Simulation summary

## cubic LiGa4GeO8 (F-43m)
r2SCAN, harmonic results
softest optical mode frequency at the Γ point (r2SCAN, negative for an unstable mode): 119 cm-1
highest Γ-point phonon frequency without LO-TO splitting (r2SCAN): 649 cm-1
lowest wavenumber of the cell-doubling phonons calculated with r2SCAN (negative if imaginary): -547 cm-1
frequency of the leading phonon instability in r²SCAN (negative, 0 if no mode is unstable): -547 cm-1
r²SCAN maximum phonon frequency ω_max: 656 cm-1